DFT results

[r2SCAN+rVV10] NbP2Se7 (space group Pmc21): formation enthalpy = -0.36 eV per atom
[r²SCAN] CePd2GeSi (space group I4mm): Drude plasma frequency = 3.65 eV, square root of the mean-square Fermi velocity = 4.06 ×10⁵ m/s, resistivity–mean free path product (ρλ) = 16.5 ×10⁻¹⁶ Ω m², ωp,min = 3.27 eV, largest principal plasma frequency = 4.32 eV, product of bulk resistivity and mean free path (ρ0λ) along the optimal axis = 12.3 ×10⁻¹⁶ Ω m²
[r²SCAN] ZnRhPr (space group Pnma): elastic constant C44 = 36.9 GPa, elastic constant C55 = 33.1 GPa, elastic constant C66 = 45.5 GPa
[phonons alone in r2SCAN, at 300 K] gamma-TiCu (space group P4/nmm): electron MFP at room temperature (r²SCAN, incl. SOC correction if any) = 6.3 nm, resistivity due to phonon scattering at room temperature, calculated with the r2SCAN functional and any correction for spin-orbit interaction = 18.57 μΩ·cm
[M05] orthorhombic BaSiO3, (100) biaxial strain, ε = -2.4%: computed energy gap = 7.81 eV
[PET-OMAD-S (machine-learned potential)] AlGaNP (space group R3m) (remark: without LO-TO splitting): highest phonon wavenumber at q = 0 (without LO–TO splitting) = 671 cm-1
[RPA+ on HSE06's orbitals] Si2N2O, interstitial potassium (K(i)) diffusion, orthorhombic, 1+ charge state (remark: this method missed its lab check): migration energy along the [0 0 1] direction = 0.92 eV
[GGA-PBEsol] HgMgRb2F6 (space group Fm-3m): atomic volume = 15.7 Å³/atom